First-principles data

C10H8Br2CuN2 (C2/c)
functional: r2SCAN+rVV10
nitrogen electric field gradient (Vzz): -5.57 ×10²¹ V/m²
quadrupole asymmetry parameter for nitrogen: 0.04
absolute value of the nuclear quadrupole coupling constant of nitrogen: 2.75 MHz
highest NQR transition frequency for N: 2.09 MHz
copper electric field gradient (Vzz): -9.22 ×10²¹ V/m²
quadrupole asymmetry parameter for copper: 0.01

Al1 In3 N4 (Pmn2_1)
functional: r2SCAN
optical dielectric constant calculated with r2SCAN: 6.52

Ca1 La1 Mg2 (Fm-3m)
functional: SevenNet-0 (machine-learned potential)
formation enthalpy: -0.10 eV atom⁻¹

BiSbS3 (Pnma), random substitutional alloy
functional: r2SCAN+rVV10
formation enthalpy: -0.39 eV atom⁻¹

La2NiSb2 (P63/mmc)
functional: HSE06
calculated band gap with SOC: 0.00 eV

As2 Ba1 O7 Zn1 (P2_1/c)
functional: r2SCAN
Ba 5p PDOS per atom integrated over occupied states: 5.9
band center ε_5p − E_VBM of occupied Ba states: -9.77 eV
Zn 3d PDOS per atom integrated over occupied states: 9.9
band center ε_3d − E_VBM of occupied Zn states: -3.86 eV
As 4s PDOS per atom integrated over occupied states: 0.5
band center ε_4s − E_VBM of occupied As states: -8.41 eV

LaZn3Ge (Cm), on the lattice of LaAu3Ge
functional: PBEsol
mean nearest-neighbor separation: 2.720 Å
average distance from the Zn site to its 5 nearest neighbors: 2.672 Å

In1 Mg15 (P-6m2)
functional: r2SCAN
shortest Mg–Mg distance: 3.15 Å
closest Mg–In contact distance: 3.16 Å

Ir1 Pt1 Ta1 V1 (Pmmm)
functional: r2SCAN
Ta-5d N(EF) per eV per Ta atom: 0.50
V-3d N(EF) per eV per V atom: 0.93
Ir-5d N(EF) per eV per Ir atom: 0.24
Pt-5d N(EF) per eV per Pt atom: 0.16

a-AsTeSe (atomic ratio As:Te:Se = 42:23:35)
functional: r2SCAN+rVV10
remark: a learned potential made the glass
density: 4.83 g/cm3

B3 Li2 Mn3 O9 (P1)
functional: r2SCAN+U with the gap of HSE06, with independent particles
film extinction coefficient at 193 nm: 0.26
optical constant n of the film at a wavelength of 193 nm: 1.93

smirnite (Bi2O2(TeO3)), vacant O site, site 4a at 0 0 0.27
functional: DD-RSH-CAM
remark: further charges may be stable
(+2/0) thermodynamic transition level above the valence band edge: 2.93 eV
(+2/0) thermodynamic transition level below the conduction band edge: 0.85 eV